We ran r2SCAN+rVV10 on TaRbOBr2Cl2 (C2) and found that its V_zz(Rb) is 2.73 ×10²¹ V/m², its EFG asymmetry parameter η at the Rb site is 0.61, its magnitude of e²qQ/h at the Rb site is 8.81 MHz, its highest Rb NQR frequency is 4.67 MHz, its V_zz(Ta) is -51.3 ×10²¹ V/m² and its EFG asymmetry parameter η at the Ta site is 0.12.

We ran r2SCAN meta-GGA on Fe3Ni4Pd (Pmma) and found that its V_zz(Pd) is -2.75 ×10²¹ V/m², its EFG asymmetry parameter η at the Pd site is 0.47, its magnitude of e²qQ/h at the Pd site is 43.9 MHz and its highest Pd NQR frequency is 12.7 MHz.

We ran r2SCAN+rVV10 on Cs2CdZnP2 (Ibam) and found that its V_zz(Zn) is 0.58 ×10²¹ V/m², its EFG asymmetry parameter η at the Zn site is 0.14, its magnitude of e²qQ/h at the Zn site is 1.71 MHz, its highest Zn NQR frequency is 0.510 MHz, its V_zz(P) is -1.39 ×10²¹ V/m² and its EFG asymmetry parameter η at the P site is 0.79.

When CoFe6Ge (P4/mmm) is calculated with r2SCAN meta-GGA, the V_zz(Co) is -0.98 ×10²¹ V/m², the EFG asymmetry parameter η at the Co site is 0.00, the magnitude of e²qQ/h at the Co site is 9.92 MHz, the highest Co NQR frequency is 2.13 MHz, the V_zz(Ge) is 0.68 ×10²¹ V/m² and the EFG asymmetry parameter η at the Ge site is 0.00.

We ran r2SCAN+U on FeBeF5 (Pnma) and found that its V_zz(Be) is -0.021 ×10²¹ V/m², its EFG asymmetry parameter η at the Be site is 0.58, its magnitude of e²qQ/h at the Be site is 0.026 MHz, its highest Be NQR frequency is 0.014 MHz, its V_zz(Fe) is 0.178 ×10²¹ V/m² and its EFG asymmetry parameter η at the Fe site is 0.29.

When NpTlBr4 (C2/c) is calculated with r2SCAN+rVV10, the V_zz(Tl) is 8.43 ×10²¹ V/m² and the EFG asymmetry parameter η at the Tl site is 0.66.

When GdInTe2 (R-3m) is calculated with r2SCAN+rVV10, the V_zz(Gd) is -0.77 ×10²¹ V/m², the EFG asymmetry parameter η at the Gd site is 0.15, the magnitude of e²qQ/h at the Gd site is 23.5 MHz, the highest Gd NQR frequency is 11.8 MHz, the V_zz(In) is -0.84 ×10²¹ V/m² and the EFG asymmetry parameter η at the In site is 0.01.

We ran r2SCAN+rVV10 on GdK3As2S8 (C2/c) and found that its V_zz(Gd) is -10.8 ×10²¹ V/m², its EFG asymmetry parameter η at the Gd site is 0.37, its magnitude of e²qQ/h at the Gd site is 331 MHz, its highest Gd NQR frequency is 169 MHz, its V_zz(As) is -4.09 ×10²¹ V/m² and its EFG asymmetry parameter η at the As site is 0.12.

When Na2MnBr2Cl2 (Cmmm) is calculated with r2SCAN+U+rVV10, the V_zz(Na) is 0.28 ×10²¹ V/m², the EFG asymmetry parameter η at the Na site is 0.60, the magnitude of e²qQ/h at the Na site is 0.706 MHz, the highest Na NQR frequency is 0.373 MHz, the V_zz(Mn) is -0.55 ×10²¹ V/m² and the EFG asymmetry parameter η at the Mn site is 0.64.

We ran r2SCAN+rVV10 on In4ScI7 (C2/m) and found that its V_zz(Sc) is 2.07 ×10²¹ V/m², its EFG asymmetry parameter η at the Sc site is 0.16, its magnitude of e²qQ/h at the Sc site is 11.0 MHz and its highest Sc NQR frequency is 2.36 MHz.

We ran r2SCAN meta-GGA on Hg3O2Cl2 (P2_1/c) and found that its V_zz(O) is -5.53 ×10²¹ V/m², its EFG asymmetry parameter η at the O site is 0.70, its magnitude of e²qQ/h at the O site is 3.42 MHz, its highest O NQR frequency is 0.951 MHz, its V_zz(Cl) is 5.45 ×10²¹ V/m² and its EFG asymmetry parameter η at the Cl site is 0.99.

When AlMgLa3 (Cmcm) is calculated with r2SCAN meta-GGA, the V_zz(Mg) is -0.20 ×10²¹ V/m², the EFG asymmetry parameter η at the Mg site is 0.10, the magnitude of e²qQ/h at the Mg site is 0.986 MHz, the highest Mg NQR frequency is 0.295 MHz, the V_zz(Al) is -0.27 ×10²¹ V/m² and the EFG asymmetry parameter η at the Al site is 0.43.

We ran r2SCAN meta-GGA on RuGaCa2O6 (P2_1/c) and found that its V_zz(Ca) is -2.19 ×10²¹ V/m², its EFG asymmetry parameter η at the Ca site is 0.32, its magnitude of e²qQ/h at the Ca site is 2.16 MHz, its highest Ca NQR frequency is 0.458 MHz, its V_zz(Ga) is -0.90 ×10²¹ V/m² and its EFG asymmetry parameter η at the Ga site is 0.22.

We ran r2SCAN meta-GGA on AuNb3Ta2 (P4/mmm) and found that its V_zz(Ta) is 9.31 ×10²¹ V/m², its EFG asymmetry parameter η at the Ta site is 0.00, its magnitude of e²qQ/h at the Ta site is 713 MHz and its highest Ta NQR frequency is 153 MHz.

When LiRhSnO4 (Imma) is calculated with r2SCAN meta-GGA, the V_zz(Li) is -0.032 ×10²¹ V/m², the EFG asymmetry parameter η at the Li site is 0.26, the magnitude of e²qQ/h at the Li site is 0.031 MHz, the highest Li NQR frequency is 0.016 MHz, the V_zz(Rh) is -1.33 ×10²¹ V/m² and the EFG asymmetry parameter η at the Rh site is 0.53.

We ran r2SCAN+rVV10 on Pb5TlCl11 (C2/m) and found that its V_zz(Tl) is 2.72 ×10²¹ V/m² and its EFG asymmetry parameter η at the Tl site is 0.74.